Computed values

[r²SCAN] Cs2Rb3NpO6 (space group C2/m): electron DOS mass mde = 37 m₀, NC (300 K) = 5.6e+21 per cm³, energy separation to the next conduction band = 0.90 eV, hole eff. mass = 3.4 m₀, hole DOS mass mdh = 6.1 m₀, effective density of states at the valence band edge at 300 K = 3.7e+20 per cm³
[PET-OMAD-S+D3(BJ) (machine-learned potential)] AuGaTe2 (space group I-42d, no. 122): heat of formation = -0.1 eV/atom
[r²SCAN] Ta3V2B6 (space group Cmmm, no. 65): Ta 5d PDOS at EF (states/eV/Ta atom) = 0.37, V 3d PDOS at EF (states/eV/V atom) = 0.81, B 2p PDOS at EF (states/eV/B atom) = 0.056
[HSE] MnFeAl2 (space group P4/mmm, no. 123), Mn 2p3/2 core level: electron binding energy with the Fermi level taken as zero = 637.41 eV
[r²SCAN] Zn8GaAl6 (space group P-3, no. 147): mean Bader charge on zinc atoms = -0.43 e, mean Bader charge on gallium atoms = -0.16 e, mean Bader charge on aluminum atoms = 0.60 e
[LDA] SrPdBr6 (space group R-3, no. 148): lowest zone-center optical phonon frequency (negative if imaginary) = 40.21 cm⁻¹
[r²SCAN] Pd3Pt2Cu (space group P4/mmm, no. 123): μ_0M_s = 0.16 T, spin polarization ratio at the Fermi level = -20 %
[GGA-PBEsol] B3PAsSb (space group Imm2, no. 44): lowest zone-center optical phonon frequency (negative if imaginary) = 137.4 cm⁻¹, lattice thermal conductivity (κxx + κyy + κzz)/3 at 300 K = 185.1 W m-1 K-1, average lattice thermal conductivity of the isotopically pure crystal at 300 K = 223.9 W m-1 K-1
[r2SCAN+U] Pb2TiVO6 (space group I4mm, no. 107): volume = 13 A^3/atom
[r2SCAN+rVV10 and r2SCAN] potassium palladium(II) chloride (K2PdCl4) (space group P4/mmm, no. 123): Fröhlich coupling constant α for electrons = 4.15, conduction-band polaron binding energy = 93 meV, Fröhlich polaron coupling constant for holes = 7.51, average LO phonon energy = 21 meV
[r2SCAN+rVV10] film of monoclinic bismuth vanadate (010) on xenon (111): separation work = 0.20 J/m², shortest interfacial contact distance = 3.39 angstrom, potential step due to the interface dipole = 0.23 eV
[r2SCAN+SOC] Sn3O4 (space group P21/c), electrons: S (900 K, doping 1e+18 cm⁻³) = -631 μV K⁻¹, S (900 K, doping 1e+19 cm⁻³) = -434 μV K⁻¹, S (900 K, doping 1e+20 cm⁻³) = -240 μV K⁻¹, S (900 K, doping 1e+21 cm⁻³) = -81 μV K⁻¹